Computed values

Pd2CuSb [Fm-3m] was studied in r2SCAN, where its wavelength at the reflectance minimum equals 650 nm and its dip reflectivity R_dip equals 39 %. A (10-11) slab of Y2CS [R-3m] (half a layer of S termination above Y) was studied in r2SCAN, where its specific surface energy equals 1.44 J/m². Within HSE06, CsScGeSe3 [P21/m] is found to have a calculated Eg^dir of 1.58 eV and a bandgap calculated with spin–orbit coupling (SOC) of 1.51 eV. Within r2SCAN shifted to the HSE06 gap, Sr2Ca(AsO4)2 [R-3m] is found to have a long-wavelength refractive index of 1.76, a high-frequency dielectric constant of 3.11, a 589 nm refractive index of 1.78, a Δn(λ → ∞) of 0.011, a refractive-index anisotropy at 589 nm of 0.011 and a Vd of 57. Within MACE-MPA-0 (machine-learned potential), MoIrSi [P-62m] is found to have a lowest zone-center optical phonon frequency (negative if imaginary) of 77.54 cm^-1. HgZnSn2Sb4 [I-4] was studied in GAM, where its lowest zone-center optical phonon frequency (negative if imaginary) equals 33.26 cm^-1. Within HISS, MgCaAuAg [F-43m] is found to have a lowest zone-center optical phonon frequency (negative if imaginary) of 52.97 cm^-1. Within HSE06, 211 MAX phase vanadium aluminium carbide is found to have a lowest zone-center optical phonon frequency (negative if imaginary) of 115.1 cm^-1. Y12Ni6Pt [Im-3] was studied in r2SCAN, where its net spin moment μS from a spin-orbit calculation equals 3.66 μB per formula unit. S on Sn's site in KSnPS4 [P21/c] (in the growth that favours it most) was studied in r2SCAN with HSE06 band edges (remark: further charges may be stable), where its charge-state 0 formation energy (EF at the VB maximum) equals 1.04 eV and its charge-state -2 formation energy (EF at the VB maximum) equals 3.13 eV. Within r2SCAN, Pd6Sn2Ge [P-62m] (species: H2O O2, start: crystal) is found to have an exothermicity of the H2O uptake reaction of 0.64 eV per molecule, a first-step H2O uptake by mass of 0.00 %, an exothermicity of the O2 uptake reaction of 4.72 eV per molecule and a first-step O2 uptake by mass of 2.2 %. Within r2SCAN with HSE06 band edges, the point defect P_i in CuAu-ordered InGaP2 is found to have a no-phonon line energy for electron trapping by the defect in charge state +1 of 0.88 eV and a relaxation energy for electron capture in charge state +1 of 0.95 eV.